cobalt aluminum silicide (Co2AlSi2) (space group P-3m1) was studied in PBEsol+DMFT, where its Sommerfeld coefficient equals 3.890 mJ/(mol K²). zinc aluminum sulfide (ZnAl2S4) (space group P2_1) was studied in r²SCAN, harmonic, at constant volume, where its harmonic phonon specific heat C_ph at 298 K using the r2SCAN functional equals 149.8 J/(mol K). Within PBEsol+DMFT, Ta2Zr2VN5 (space group P-6m2) is found to have a Sommerfeld coefficient of 10.92 mJ/(mol K²). niobium oxide (NbO2) (space group C2/m) was studied in r2SCAN, where its E above hull equals 47 meV/atom, its E_coh equals 6.78 eV per atom, its electronic density of states at the Fermi level N(E_F) equals 0.14 per eV per atom, its γ_bare equals 1.02 mJ/(mol K²) and its density equals 5.11 g/cm³. As measured, NbO2 (tetragonal, I41/a) has a cohesive energy of 6.9272 eV per atom (0 K) and a density of 5.9 g/cm³ (theoretical density). Sr2AgRhO5 (space group Cmcm) was studied in r2SCAN, where its E above hull equals 72 meV/atom, its E_coh equals 4.61 eV per atom, its electronic density of states at the Fermi level N(E_F) equals 0.32 per eV per atom, its γ_bare equals 6.84 mJ/(mol K²) and its density equals 6.55 g/cm³. Cs2CrI4 (space group I4/mmm) was studied in r²SCAN+U+rVV10, where its E above hull equals 16 meV/atom, its electronic density of states at the Fermi level N(E_F) equals 0.11 per eV per atom, its γ_bare equals 1.82 mJ/(mol K²), its density equals 4.47 g/cm³ and its formation enthalpy with spin-orbit coupling equals -1.256 eV per atom. Within r2SCAN, the Mg-Ir-In compound Mg8Ir2In (space group C2/m) is found to have an E above hull of 85 meV/atom, an E_coh of 2.97 eV per atom, an electronic density of states at the Fermi level N(E_F) of 0.31 per eV per atom, a γ_bare of 7.9 mJ/(mol K²), a density of 5.00 g/cm³ and a formation enthalpy with spin-orbit coupling of -0.193 eV per atom. cubic BaCl2 was studied in r²SCAN+rVV10, where its C_v(50 K) equals 30.6 J/(mol K), its C_v(100 K) equals 56.4 J/(mol K), its C_v(200 K) equals 69.3 J/(mol K), its C_v(298 K) equals 72.3 J/(mol K), its C_v(600 K) equals 74.1 J/(mol K) and its C_v(1000 K) equals 74.7 J/(mol K). Experimentally, BaCl2 (Pnma) has a heat capacity of 76.5 J/(mol K) (293 K). the Mg-Ta-Nb-Pt compound Mg3Ta2NbPt6 (space group Cmmm) was studied in PBEsol+DMFT, where its Sommerfeld coefficient equals 9.79 mJ/(mol K²). SnGeS3 (space group P2_1/c) was studied in r²SCAN+rVV10, where its vibrational entropy S_vib at T = 50 K equals 25.0 J/(mol K), its vibrational entropy S_vib at T = 100 K equals 62.5 J/(mol K), its vibrational entropy S_vib at T = 200 K equals 123.0 J/(mol K), its vibrational entropy S_vib at T = 298 K equals 166.0 J/(mol K), its vibrational entropy S_vib at T = 600 K equals 248.5 J/(mol K) and its vibrational entropy S_vib at T = 1000 K equals 311.5 J/(mol K). Within PET-OMat, harmonic, on a structure that the potential relaxed and DFT didn't, the Ca-Mo-Cu compound Ca2MoCu (space group Pmma) is found to have a first phononic band gap edge ratio from a machine-learned interatomic potential (upper/lower, 1 when there is no gap) of 1, a ZPE (MLIP) of 24.7 meV/atom and a S_vib (298 K, MLIP) of 154.0 J/(mol K). bismuth indium oxide (BiInO2) (space group R-3m) was studied in r2SCAN, where its E above hull equals 67 meV/atom, its E_coh equals 3.95 eV per atom, its electronic density of states at the Fermi level N(E_F) equals 0.13 per eV per atom, its γ_bare equals 1.24 mJ/(mol K²), its density equals 8.80 g/cm³ and its formation enthalpy with spin-orbit coupling equals -1.320 eV per atom. Within r2SCAN, the Hf-Zn-Ga compound Hf2Zn3Ga3 (space group Pmmm) is found to have an E above hull of 0.0 meV/atom, an E_coh of 3.63 eV per atom, an electronic density of states at the Fermi level N(E_F) of 0.22 per eV per atom, a γ_bare of 4.16 mJ/(mol K²), a density of 9.86 g/cm³ and a formation enthalpy with spin-orbit coupling of -0.417 eV per atom. Within r2SCAN, the Cr-Pd-Au compound Cr2Pd4Au3 (space group C2/m) is found to have an E above hull of 2 meV/atom, an E_coh of 3.91 eV per atom, an electronic density of states at the Fermi level N(E_F) of 0.53 per eV per atom, a γ_bare of 11.16 mJ/(mol K²), a density of 13.15 g/cm³ and a formation enthalpy with spin-orbit coupling of -0.179 eV per atom. the La-Mg-In-Ga compound LaMg2InGa (space group I4mm) was studied in r2SCAN, where its E above hull equals 4 meV/atom, its E_coh equals 3.00 eV per atom, its electronic density of states at the Fermi level N(E_F) equals 0.31 per eV per atom, its γ_bare equals 3.60 mJ/(mol K²) and its density equals 5.00 g/cm³. melt-quenched amorphous Hf0.37La0.31Al0.25Ba0.07O1.65 was studied in r²SCAN+rVV10 (remark: a learned potential made the glass), where its vibrational entropy at 300 K equals 2.59 k_B per atom and its ZPE equals 65.6 meV/atom. V3Co3Ga2 (space group Pn-3m) was studied in r2SCAN, where its E above hull equals 51 meV/atom, its E_coh equals 4.49 eV per atom, its electronic density of states at the Fermi level N(E_F) equals 0.52 per eV per atom, its γ_bare equals 9.76 mJ/(mol K²) and its density equals 8.08 g/cm³. Within PBEsol+DMFT, CsCl-type NiTi is found to have a Sommerfeld coefficient of 7.946 mJ/(mol K²). Within PBEsol, HfGeSe (space group P4/nmm) is found to have a lowest zone-centre optic mode frequency (negative when imaginary) of 88.54 cm⁻¹, a mean linear expansion coefficient α at 300 K of 9.415 ×10⁻⁶ K⁻¹, a linear thermal expansion coefficient perpendicular to the c axis at 300 K of 9.544 ×10⁻⁶ K⁻¹, a c-axis coefficient of thermal expansion (CTE) at 300 K of 9.158 ×10⁻⁶ K⁻¹, a mean Gruneisen parameter ⟨γ⟩ (300 K) of 1.632 and a molar heat capacity at constant pressure and 300 K of 71.88 J/(mol K). Within PBEsol+DMFT, lanthanum manganese ruthenium phosphide (LaMnRuP2) (space group I-4m2) is found to have a Sommerfeld coefficient of 8.765 mJ/(mol K²). Within r²SCAN+rVV10, cobalt platinum selenide (CoPt3Se8) (space group R-3m) is found to have an E above hull of 40 meV/atom, an E_coh of 4.13 eV per atom, an electronic density of states at the Fermi level N(E_F) of 0.29 per eV per atom, a γ_bare of 8.3 mJ/(mol K²), a density of 8.29 g/cm³ and a formation enthalpy with spin-orbit coupling of -0.380 eV per atom. Within r2SCAN, calcium silver phosphide (CaAgP) (space group P-62m) is found to have a vibrational entropy S_vib at T = 50 K of 12.0 J/(mol K), a vibrational entropy S_vib at T = 100 K of 36.0 J/(mol K), a vibrational entropy S_vib at T = 200 K of 75.9 J/(mol K), a vibrational entropy S_vib at T = 298 K of 102.9 J/(mol K), a vibrational entropy S_vib at T = 600 K of 153.6 J/(mol K) and a vibrational entropy S_vib at T = 1000 K of 191.4 J/(mol K). Within r²SCAN+rVV10, rhodium titanium telluride (RhTiTe4) (space group C2/m) is found to have an E above hull of 76 meV/atom, an E_coh of 4.04 eV per atom, an electronic density of states at the Fermi level N(E_F) of 0.38 per eV per atom, a γ_bare of 5.40 mJ/(mol K²), a density of 6.87 g/cm³ and a formation enthalpy with spin-orbit coupling of -0.576 eV per atom. strontium hafnium ruthenium oxide (Sr3HfRu2O9) (space group P-3m1) was studied in PBEsol+DMFT, where its Sommerfeld coefficient equals 150.9 mJ/(mol K²). Within r2SCAN, Ni4Sb3Se5 (space group R3) is found to have an E above hull of 42 meV/atom, an E_coh of 3.52 eV per atom, an electronic density of states at the Fermi level N(E_F) of 0.51 per eV per atom, a γ_bare of 14.4 mJ/(mol K²), a density of 7.47 g/cm³ and a formation enthalpy with spin-orbit coupling of -0.278 eV per atom. Within r2SCAN, monoclinic AlGaO3 (space group C2/m) is found to have a C_v(50 K) of 6.0 J/(mol K), a C_v(100 K) of 24.5 J/(mol K), a C_v(200 K) of 61.0 J/(mol K), a C_v(298 K) of 85.0 J/(mol K), a C_v(600 K) of 112.0 J/(mol K) and a C_v(1000 K) of 119.5 J/(mol K). Within r²SCAN+rVV10, YAsS4 (space group P-1) is found to have a vibrational entropy S_vib at T = 50 K of 20.4 J/(mol K), a vibrational entropy S_vib at T = 100 K of 58.2 J/(mol K), a vibrational entropy S_vib at T = 200 K of 127.2 J/(mol K), a vibrational entropy S_vib at T = 298 K of 177.6 J/(mol K), a vibrational entropy S_vib at T = 600 K of 276.0 J/(mol K) and a vibrational entropy S_vib at T = 1000 K of 351.0 J/(mol K). Within PBEsol+DMFT, Al8RuFe3Ni4La4 (space group I-42m) is found to have a Sommerfeld coefficient of 86.16 mJ/(mol K²). the Ca-In compound Ca2In17 (space group R-3m) was studied in r2SCAN, where its E_coh equals 2.52 eV per atom, its electronic density of states at the Fermi level N(E_F) equals 0.38 per eV per atom, its γ_bare equals 17.1 mJ/(mol K²) and its density equals 6.57 g/cm³. Within PBEsol+DMFT, barium copper gold oxide (Ba2CuAuO4) (space group P4/mmm) ((100) biaxial strain, ε = -1%) is found to have a Sommerfeld coefficient of 21.672 mJ/(mol K²). Within PBEsol+DMFT, RuSr2BaSb2O6 (space group P3m1) is found to have a Sommerfeld coefficient of 7.88 mJ/(mol K²). Within r2SCAN, scandium magnesium nitride (Sc3MgN) (space group Pm) is found to have an E above hull of 74 meV/atom, an E_coh of 4.54 eV per atom, an electronic density of states at the Fermi level N(E_F) of 0.64 per eV per atom, a γ_bare of 7.50 mJ/(mol K²) and a density of 3.01 g/cm³.